r2SCAN meta-GGA gives hafnium oxide [Pca2_1] a specific heat at 300 K of 0.272 J/(g K).

HSE06 hybrid DFT predicts that MgIn2SiO6 [R-3] (with the lattice vectors of MgY2SiO6) has a computed band gap of 3.7 eV.

HSE06 hybrid DFT gives a (010)-oriented CuBSe2 surface [Pna2_1] (3.7 Å thin film) a computed smallest direct gap of 2.178 eV.

r2SCAN meta-GGA gives BaAg4In4 [P4_2/nmc] a colour CIELAB (L*) of 86, a colour CIELAB (a*) of 2, a colour CIELAB (b*) of 1 and a colour CIELAB (C*) of 2.

r2SCAN meta-GGA predicts that Sr3In2O5F2 [I4/mmm] (remark: has imaginary modes; without LO-TO splitting) has a top optical phonon of 710 cm⁻¹.

r2SCAN meta-GGA gives Sc4MoN4 [Cmcm] a computed band gap of 0.0 eV.

HSE06 hybrid DFT gives the (B(Be) + v(Be)) complex in wurtzite beryllium oxide a net spin moment (charge +1) of 2 μB, a net spin moment (charge 0) of 1 μB, a net spin moment (charge -1) of 0 μB and a net spin moment (charge -3) of 0 μB.

HSE06 hybrid DFT predicts that ordered GaP0.2As0.2Sb0.6 [Imm2] (with the lattice vectors of Al5PAsSb3) has a computed band gap of 0.8 eV.

r2SCAN+U gives Fe(SeO4)F [C2/c] (temp. 300 K) a frequency below which heat is carried in 100 nm grains (50%) of 81 cm-1 and a frequency below which heat is carried in 100 nm grains (90%) of 312 cm-1.

DFT (PBEsol) predicts that Sc5PdAl4 [P4/mmm] has a lowest optical phonon at the zone centre (negative if imaginary) of 78.10 cm⁻¹.

r2SCAN meta-GGA gives the (100) surface of BaY2O4 [Pnma] a surface energy of 1.0 J/m².

r2SCAN+rVV10 predicts that BaAgSb(10-10) deposited on ZnTe(110) has a work of separation of 0.38 J/m², a shortest distance across of 2.57 Å and an interface dipole of -0.56 eV.

r2SCAN meta-GGA predicts that MnFeIrSi [F-43m] has an absorption of a small sphere in water (400 to 700 nm) of 10 μm²/μm³ and an absorption of a small sphere in water (700 to 1350 nm) of 5.3 μm²/μm³.

PBEsol+DMFT predicts that C4H12Cl2CuN20 [P4nc] has a largest lasting moment of a d shell in the paramagnet of 0.747 μB and a largest instantaneous moment of a d shell of 0.883 μB.

r2SCAN with HSE06 band edges predicts that the point defect La(Ca) in calcium orthostannate [Pbam] has a transition level above valence band (+1/0) of 4.46 eV and a transition level below conduction band (+1/0) of 0.04 eV.

HSE06 hybrid DFT gives CdIn2I2Cl2 [C2/m] a computed band gap of 2.8 eV.

r2SCAN meta-GGA gives the point defect v(N)^0 in Zr2ZnN [P6_3/mmc] (nitrogen chemical potential at its upper limit) a defect formation energy of 4.6 eV.

PBEsol+DMFT at 600 K with a fixed double counting gives Mn2FeGe3 [P2_12_12_1] (double counting: fixed, bands: pbesol, kelvin: 600) a magnetic ions' share of the states at the poorer edge of the gap by DMFT, taken as 0 if there is no gap or a wide band sets it of 0.00 %.

r2SCAN+D3(BJ)-ATM gives NaPtPS2O2 [Ima2] a mean electronic relative permittivity of 3.542 and a long-wavelength refractive index (mean over directions) of 1.882.

r2SCAN meta-GGA gives Y4AuC2 [Cmcm] a largest spin moment within a sphere of 0.11 μB.

r2SCAN meta-GGA gives RbNb(AsO4)2 [C2/m] an energy above hull of 0.0 meV/atom, a cohesive energy of 4.90 eV/atom and a density of 3.75 g/cm³.

r2SCAN+rVV10 gives Pd2Bi5 [C2/c] a volume of 26 Å³ per atom.

PET-OMat-S (machine-learned potential) gives HfMoSn2S8 [C2/m] ((010)-plane biaxial strain: +1.5%, cell clamped out of plane) a lowest optical phonon at the zone centre (negative if imaginary) of -45.04 cm⁻¹.

r2SCAN meta-GGA gives ZnInGa [C2/m] a mean Bader basin volume (Zn) of 16.8 Å³, a mean Bader basin volume (In) of 22.9 Å³ and a mean Bader basin volume (Ga) of 19.9 Å³.